DFT results

DFT (PBE) gives CaGeHfO6Sr (space group F-43m, No. 216) a unit cell volume of 500.8 Å³, a number of formula units Z of 4 and a volume per atom of 12.52 Å³. DFT (r2SCAN) gives AgSiY (space group P6_3/mmc, No. 194) a unit cell volume of 124.3 Å³ and a number of formula units Z of 2. r2SCAN+U gives BaBiFeO6Ti (space group Pmc2_1, No. 26) a unit cell volume (20 atoms) of 260.6 Å³ and a volume per atom of 13.03 Å³. PET-OMat-S (machine-learned potential) predicts that AlLa2Pd4Pt2 (space group C2/m, No. 12) has a unit cell volume (Z = 2) of 349.1 Å³. r2SCAN+rVV10 predicts that ordered La2BeSb2.5As1.5 (space group Pmm2, No. 25) has a unit cell volume (14 atoms) of 354.6 Å³. DFT (r2SCAN) gives O4PdSc2 (space group P4/ncc, No. 130) a unit cell volume of 324.5 Å³, a number of formula units Z of 4 and a volume per atom of 11.59 Å³. PET-OMat-S (machine-learned potential) predicts that F4PdZn (space group I-4, No. 82) has a unit cell volume of 200.6 Å³ and a number of formula units Z of 2. DFT (PBEsol) predicts that Br2CsF2Rb (space group I4mm, No. 107) has a unit cell volume of 338.6 Å³ and a number of formula units Z of 2.